Computed values

compound	symmetry	case	theory	remark	result	experiment
Sc2S3	C2/m	hole transport	HSE06 + spin-orbit coupling	-	highest power factor normalised by the relaxation time at 300 K 7.7 ×10¹⁰ W/(m K² s); highest power factor normalised by the relaxation time at 600 K 25 ×10¹⁰ W/(m K² s); highest power factor normalised by the relaxation time at 900 K 47 ×10¹⁰ W/(m K² s)	-
Lu5Co4Si14	P2_1/c	-	DFT-r2SCAN	-	average Lu Bader charge 1.60 e; average Co Bader charge -0.75 e; average Si Bader charge -0.36 e	-
Mg2CdWN4	Pmn2_1	-	DFT-r2SCAN	-	convex hull distance ΔE_hull 45 meV/atom; atomisation energy per atom 4.72 eV atom⁻¹; density 6.10 g/cm3; ΔHf (incl. SOC) -0.757 eV atom⁻¹	-
LaRh2Al9	P6/mmm	-	DFT-r2SCAN	-	density of states at the Fermi level 0.27 per eV per atom	-
Ba3Cr2O6	R-3c	-	r2SCAN+U	-	principal component of the electric field gradient at the barium site 15.1 ×10²¹ V/m²; electric field gradient asymmetry η at the barium nucleus 0.71; unsigned quadrupole coupling constant (QCC) of Ba 86.3 MHz; highest nuclear quadrupole resonance frequency of barium 46.7 MHz; principal component of the electric field gradient at the oxygen site -3.97 ×10²¹ V/m²; electric field gradient asymmetry η at the oxygen nucleus 0.59	-
CdCoOS	-	(100) surface slab, slab thickness of about 11 Å, surface indexed in the ordered cell	DFT-HSE06	-	theoretical E_gap 0.00 eV	-
Mg14NiZn	Amm2	-	DFT-r2SCAN	-	density 2.33 g/cm3	-
Ca2OsH6	Fm-3m	Os-189 Mossbauer data	DFT-r2SCAN	-	Os isomer shift relative to a ¹⁸⁹Ir source 0.17 mm/s; quadrupole coupling eQV_zz at the Os site 0.00 mm/s	-
CaNb6Sn6	P6/mmm	-	DFT-r2SCAN	-	mean Bader atomic volume of calcium 13.7 Å³; mean Bader atomic volume of niobium 17.7 Å³; mean Bader atomic volume of tin 27.0 Å³	-
Mg6PbO8	Fm-3m	-	DFT-r2SCAN	-	V/N 10.7 Å³/atom	-
Mg4Al	Immm	-	HSE12s	-	theoretical E_gap 0.00 eV	-
NaLi2LaP2	P-3m1	-	PET-OMat-S+D3(BJ) (machine-learned potential)	-	C44 52.64 GPa; isotropic Poisson ratio (VRH) 0.174; vL (polycrystal) 5.785 km s⁻¹; transverse elastic wave velocity in the polycrystal 3.636 km s⁻¹; Debye characteristic temperature from elastic data 453.7 K	-
TiAs2O7	C2/c	-	DFT-r2SCAN	-	unsigned quadrupole coupling constant (QCC) of As 74.1 MHz; highest nuclear quadrupole resonance frequency of arsenic 37.3 MHz	-
SrYO(BO3)	Pnma	free carriers (electrons)	r2SCAN + spin-orbit coupling	-	highest power factor normalised by the relaxation time at 300 K 3.2 ×10¹⁰ W/(m K² s); highest power factor normalised by the relaxation time at 900 K 19 ×10¹⁰ W/(m K² s)	-
BaLa2In2O7	P42/mnm	In vacancy, in the growth that favours it most	r2SCAN with HSE06 band edges	-	formation energy in the -3 charge state with the Fermi level at the valence band maximum 8.16 eV	-
In2Ga2AlN5	R3m	-	BEEF-vdW	-	me* 0.08 m_e	-
Ag2Au8In	C2/m	-	DFT-r2SCAN	-	unscreened intraband plasma energy 6.69 eV; minimum principal-axis bare plasma energy ħω_p,min 6.48 eV; localized surface plasmon resonance quality factor −ε1/ε2 at 633 nm 2.6; fraction of incident sunlight absorbed by an opaque specimen 21 %; visible light transmission (VLT) through a 10 nm film 48 %; hyperbolic spectral bandwidth Δ(ħω) 0.00 eV	-
Sc6NiGe2	P-62m	-	DFT-r2SCAN	-	absorptive part of the interband relative permittivity at 3 eV 11; absorptive part of the interband relative permittivity at 5 eV 8.4	-
Ba2GeO4	Fddd	-	rigid-ion Morse (force field)	-	softest optical mode frequency at q = 0 (negative if unstable) 28.38 1/cm	-
orthorhombic MgGeN2	-	hole transport	HSE06 + spin-orbit coupling	-	S (600 K, doping 1e+18 cm⁻³) 669 uV/K; S (600 K, doping 1e+19 cm⁻³) 471 uV/K; S (600 K, doping 1e+20 cm⁻³) 282 uV/K; S (600 K, doping 1e+21 cm⁻³) 135 uV/K	-
IrCu	P6_3/mmc	-	DFT-r2SCAN	-	V/N 13.1 Å³/atom	-
Na2IrO3	C2/m	-	vdW-DF-cx	-	spin moment per Ir atom 0.45 μB	ordered moment = 0.22 μB (for Ir, zigzag order, neutron diffraction)
TlAsF6	R-3	-	DFT-r2SCAN	-	rigidity modulus 8.1 GPa; tensile modulus 21.3 GPa; Poisson's ratio ν 0.32; density 5.39 g/cm3; bulk modulus 20.2 GPa; universal elastic anisotropy (AU) 2.1	-
CoMo2Sb2O10	C2/c	-	r2SCAN+U shifted to the HSE06 gap	-	static refractive index n(0) 2.29; clamped-ion dielectric permittivity ε(∞) 5.23; real refractive index (589 nm) 2.40; long-wavelength birefringence 0.202; birefringence Δn at 589 nm 0.247; Abbe number 14	-
Ga5AlSb6	P3m1	-	DFT-PBEsol	-	formation energy -0.12 eV atom⁻¹	-
GeClF3	P2_1	-	r2SCAN+rVV10 shifted to the HSE06 gap	-	refractive index along the b axis at 589 nm 1.49; refractive index (589 nm, 6° from c) 1.49; refractive index (589 nm, nearly ⊥ bc plane) 1.60	-
RbBe2F5	C2	at 300 K	DFT-r2SCAN	-	isochoric heat capacity per unit volume 2.16 MJ/(m³ K)	-
Rb2Tc3Se6	C2/c	-	r2SCAN+rVV10	-	minimum Se–Se interatomic distance 2.43 Å; nearest-neighbour bond length d(Tc–Se) 2.48 Å; nearest-neighbour bond length d(Rb–Se) 3.30 Å	-
NdFe3(BO3)4	R32	-	r2SCAN+U	-	vibrational free energy at 50 K 97 meV/atom; vibrational free energy at 100 K 96 meV/atom; vibrational free energy at 200 K 89 meV/atom; vibrational free energy at 298 K 77 meV/atom; vibrational free energy at 600 K 7 meV/atom; vibrational free energy at 1000 K -136 meV/atom	-
Na2CeSn3Se6	C2/m	-	r2SCAN+rVV10	-	4p-projected electron count per Se site in the occupied bands 4.6; occupied Se 4p band center relative to the valence band maximum -2.54 eV	-
BaScCuSe3	Cmcm	-	DFT-PBEsol	-	me* 0.68 m_e	-
WMo3S6Se2	Imm2	neutral H interstitial defect, 24-atom supercell	r2SCAN+rVV10	doubtful	net spin magnetization integrated over the cell 0.123 μB; largest on-site spin moment 0.043 μB	-